Compound & Symmetry & System & Functional & Remark & Result \\
\hline
Zn2SnO4 & P4122 & Li on Zn's site, site 4a at 0 0.22 0 & DD-RSH-CAM & - & E_ZPL (electron capture, initial charge 0) 2.87 eV; Franck–Condon relaxation energy on electron trapping by the 0 charge state 1.47 eV; mean energy of the phonons coupled to electron capture by a center of charge 0 50 meV; S (Huang–Rhys, lower bound) for e⁻ capture at q = 0 29.7; classical ΔEb for nonradiative electron capture at charge 0 0.33 eV; vertical emission energy for radiative electron capture by the 0 state 1.40 eV \\
AgCu3O2 & R-3m & Cl on O's site & r2SCAN with HSE06 band edges & further charges may be stable & zero-phonon line for hole capture in charge state 0 1.07 eV; E_rel (h⁺ capture at q = 0) 0.10 eV; mean phonon energy ħω for hole capture at q = 0 29 meV; classical barrier for nonradiative hole capture in charge state 0 2.27 eV; PL peak position for radiative hole capture by the 0 charge state 0.97 eV; FWHM at 300 K of the luminescence from hole capture by a centre of charge 0 0.18 eV \\
gallium orthovanadate & C2/m & vanadium on the gallium site & r2SCAN with HSE06 band edges & - & zero-phonon line for hole capture in charge state +1 2.34 eV; E_rel (h⁺ capture at q = +1) 0.58 eV; mean phonon energy ħω for hole capture at q = +1 85 meV; Huang–Rhys factor (lower bound) for hole capture in the +1 charge state 6.8; classical barrier for nonradiative hole capture in charge state +1 1.34 eV; PL peak position for radiative hole capture by the +1 charge state 1.76 eV \\
tricalcium tungstate & P2_1/c & interstitial oxygen (O_i) & r2SCAN with HSE06 band edges & further charges may be stable & zero-phonon line for hole capture in charge state -2 2.88 eV; E_rel (h⁺ capture at q = -2) 1.24 eV; PL peak position for radiative hole capture by the -2 charge state 1.65 eV; FWHM at 300 K of the luminescence from hole capture by a centre of charge -2 0.66 eV \\
γ-dicalcium germanate & - & substitutional antimony impurity at the germanium site (Sb_Ge) & HSE06 & - & zero-phonon line for hole capture in charge state 0 3.59 eV; E_rel (h⁺ capture at q = 0) 1.67 eV; mean phonon energy ħω for hole capture at q = 0 58 meV; Huang–Rhys factor (lower bound) for hole capture in the 0 charge state 28.7; classical barrier for nonradiative hole capture in charge state 0 0.55 eV; PL peak position for radiative hole capture by the 0 charge state 1.92 eV \\
rock salt magnesia & - & palladium interstitial (Pd_i) & DD-RSH-CAM & - & zero-phonon line for hole capture in charge state 0 4.39 eV; mean phonon energy ħω for hole capture at q = 0 52 meV \\
chalcopyrite copper aluminum telluride & - & substitutional europium impurity at the copper site (Eu_Cu) & r2SCAN+rVV10 with HSE06 band edges & further charges may be stable & zero-phonon line for hole capture in charge state 0 1.80 eV; E_rel (h⁺ capture at q = 0) 0.53 eV; mean phonon energy ħω for hole capture at q = 0 20 meV; Huang–Rhys factor (lower bound) for hole capture in the 0 charge state 26.4; classical barrier for nonradiative hole capture in charge state 0 0.75 eV; PL peak position for radiative hole capture by the 0 charge state 1.27 eV \\
strontium monoaluminate & P2_1 & substitutional praseodymium impurity at the strontium site (Pr_Sr), site 2a: 0.2 0 0.03 & r2SCAN with HSE06 band edges & further charges may be stable & zero-phonon line for hole capture in charge state 0 5.05 eV; E_rel (h⁺ capture at q = 0) 1.02 eV; mean phonon energy ħω for hole capture at q = 0 64 meV; Huang–Rhys factor (lower bound) for hole capture in the 0 charge state 16.0; classical barrier for nonradiative hole capture in charge state 0 3.99 eV; PL peak position for radiative hole capture by the 0 charge state 4.04 eV \\
P4ON6 & Pnnm & N on O's site & r2SCAN with HSE06 band edges & - & E_ZPL (electron capture, initial charge 0) 4.48 eV; Franck–Condon relaxation energy on electron trapping by the 0 charge state 0.69 eV; mean energy of the phonons coupled to electron capture by a center of charge 0 114 meV; vertical emission energy for radiative electron capture by the 0 state 3.79 eV; FWHM at 300 K of the luminescence from electron capture by a centre of charge 0 0.67 eV \\
Zn2Te3O8 & C2/c & interstitial tellurium (Te_i) & r2SCAN with HSE06 band edges & further charges may be stable & E_ZPL (electron capture, initial charge +2) 2.47 eV; Franck–Condon relaxation energy on electron trapping by the +2 charge state 1.63 eV; mean energy of the phonons coupled to electron capture by a center of charge +2 23 meV; S (Huang–Rhys, lower bound) for e⁻ capture at q = +2 71.4; classical ΔEb for nonradiative electron capture at charge +2 0.11 eV; vertical emission energy for radiative electron capture by the +2 state 0.84 eV \\
ZrO2 & P42/nmc & interstitial Co & r2SCAN with HSE06 band edges & further charges may be stable & zero-phonon line for hole capture in charge state +1 3.08 eV; E_rel (h⁺ capture at q = +1) 0.91 eV; mean phonon energy ħω for hole capture at q = +1 55 meV; Huang–Rhys factor (lower bound) for hole capture in the +1 charge state 16.5; classical barrier for nonradiative hole capture in charge state +1 1.29 eV; PL peak position for radiative hole capture by the +1 charge state 2.17 eV \\
K2HfH6 & P-62m & Al on Hf's site & r2SCAN with HSE06 band edges & - & zero-phonon line for hole capture in charge state -1 2.61 eV; E_rel (h⁺ capture at q = -1) 1.12 eV; mean phonon energy ħω for hole capture at q = -1 72 meV; Huang–Rhys factor (lower bound) for hole capture in the -1 charge state 15.7; classical barrier for nonradiative hole capture in charge state -1 0.49 eV; PL peak position for radiative hole capture by the -1 charge state 1.48 eV \\